Calculated properties

1. CoPtB2 [C2/m]: PBEsol+DMFT electronic specific-heat coefficient γ 4.612 mJ/(mol K²)
2. La2Cu3 [Cmcm]: r2SCAN meta-GGA E_above_hull 9 meV atom⁻¹, E_coh per atom 4.08 eV/atom, electronic DOS g(EF) 0.72 per eV per atom, Sommerfeld constant without mass enhancement 8.50 mJ/(mol K²), mass density 6.93 g/cc